Task: estimate the PBEsol+DMFT result for Pd3CoPtNi7 [Pmm2].
Answer: maximum dynamically screened moment of a d shell in the paramagnetic state 1.738 μ_B and max. instantaneous d moment 1.943 μ_B

Task: estimate the PBEsol+DMFT result for Rh4CuAl3 [R-3m].
Answer: maximum dynamically screened moment of a d shell in the paramagnetic state 0.071 μ_B, max. instantaneous d moment 1.127 μ_B and quasiparticle mass enhancement factor m*/mb 1.097

Q: What does PBEsol+DMFT give for Ta4NbFe [C2/m]?
A: The maximum dynamically screened moment of a d shell in the paramagnetic state is 0.348 μ_B, the max. instantaneous d moment is 1.793 μ_B and the quasiparticle mass enhancement factor m*/mb is 1.172.

Q: What does PBEsol+DMFT give for NiCr2TiSe6 [R3]?
A: The maximum dynamically screened moment of a d shell in the paramagnetic state is 3.154 μ_B and the max. instantaneous d moment is 3.382 μ_B.